Calculated properties

Calculations on MgPb₃S₃Se [R3m] with SevenNet-l3i5 (machine-learned potential) yield a cell volume V (hexagonal axes, Z = 3) of 610.1 Å³.

Calculations on PdNiSi₂ [Pmmn] with PBEsol yield a cell volume (8 atoms) of 101.7 Å³ and a volume per atom of 12.71 Å³.

With r2SCAN, we obtain for Pt₃Cu₂Al₃ [P4mm] a unit cell volume (8 atoms) of 114.2 Å³ and a volume per atom of 14.27 Å³.

Calculations on lead(II) carbonate [R32] with CHGNet 0.3.0 (machine-learned potential) yield a cell volume (hexagonal axes, Z = 3) of 234.6 Å³.

Calculations on Ag₁₆GaAl₈B₇S₃₂ [I4̄] with B3LYP yield a unit cell volume of 2548 Å³ and a number of formula units Z of 2.

With r2SCAN+rVV10, we obtain for Cs₃La₃UTe₈ [R3̄m] a volume of the conventional unit cell (hexagonal axes) of 2017 Å³, a number of formula units Z of 3 and a volume per atom of 44.82 Å³.

Calculations on GdGaAl₃ [I4mm] with HSE03 yield a cell volume V (10 atoms) of 197.0 Å³.

Calculations on γ-trisilicon tetranitride [Fd3̄m] with MACE-MPA-0 (machine-learned potential) yield a unit cell volume of 476.9 Å³ and a number of atoms in the cell of 56.

Calculations on KSbSe2 [P-1] with MS2 (remark: it relaxed far from the starting structure) yield a volume of the conventional unit cell of 525.9 Å³, a number of atoms in the cell of 16 and a volume per atom of 32.87 Å³.

With r2SCAN, we obtain for CsIr₃Te₈ [C2/m] a volume of the conventional unit cell of 760.3 Å³, a number of formula units Z of 2 and a volume per atom of 31.68 Å³.

Calculations on AuAsTe [Pca2₁] with r2SCAN+D4 yield a volume of the unit cell (12 atoms) of 314.2 Å³ and a volume per atom of 26.18 Å³.

With r2SCAN+D4, we obtain for CdC₂N₂H₁₀Cl₄ [P2₁/c] a cell volume (38 atoms) of 458.3 Å³.

Calculations on BiGaO₃ [R3̄] with HSE06+D3(BJ) yield a unit cell volume (hexagonal axes, Z = 6) of 424.6 Å³.

Calculations on HfZrTaTe₆ [R3] with optB88-vdW yield a volume of the unit cell (hexagonal axes) of 819.7 Å³ and a number of atoms in the cell of 27.

With SevenNet-0 (machine-learned potential), we obtain for PtSeO₄ [Cmcm] a unit cell volume of 310.6 Å³, a number of formula units Z of 4 and a volume per atom of 12.94 Å³.

Calculations on B₂Al₄Sb₅As [P3m1] with r2SCAN yield a cell volume V (12 atoms) of 295.6 Å³ and a volume per atom of 24.63 Å³.

Calculations on ordered Hf₀.₅Ti₀.₅Fe₂ [P3̄m1] with PBEsol yield a cell volume V (12 atoms) of 153.8 Å³.

With r2SCAN, we obtain for ordered Ga₀.₂Sc₀.₆In₀.₂N [Imm2] a unit cell volume of 225.3 Å³ and a number of atoms in the cell of 20.

Calculations on PtHgCd₂ [I4/mmm] with r2SCAN yield a conventional cell volume of 150.3 Å³ and a number of atoms in the cell of 8.

Calculations on TiFeSb [F4̄3m] with PBEsol yield a cell volume of 202.6 Å³ and a number of atoms in the cell of 12.

With r2SCAN, we obtain for Pt₆ZnGa [Cmmm] a volume of the unit cell (16 atoms) of 239.6 Å³ and a volume per atom of 14.98 Å³.

With r2SCAN+U, we obtain for rutile chromium(IV) oxide [P4₂/mnm] a volume of the conventional unit cell of 56.88 Å³, a number of formula units Z of 2 and a volume per atom of 9.480 Å³.

Calculations on RbGaF₃ [P4/nmm] with r2SCAN yield a cell volume (20 atoms) of 335.8 Å³.

Calculations on SrPbCl₄ [P4/mmm] with r2SCAN-L yield a unit cell volume of 169.6 Å³, a number of atoms in the cell of 6 and a volume per atom of 28.27 Å³.